{"compound": "AgBS2", "space_group": "P21", "method": "LDA", "conventional cell volume (8 atoms) [Å³]": 137.5}
{"compound": "Ti5Mn3Ge4", "space_group": "C2/m", "method": "r²SCAN", "remark": "doubtful", "conventional cell volume (Z = 2) [Å³]": 365.1}
{"compound": "B2 ScCd", "method": "r²SCAN", "conventional cell volume (2 atoms) [Å³]": 43.68}
{"compound": "tantalum cobalt silicide Ta4CoSi", "space_group": "P4/mbm", "method": "r²SCAN", "conventional cell volume (Z = 4) [Å³]": 376.8, "volume per atom [Å³]": 15.70}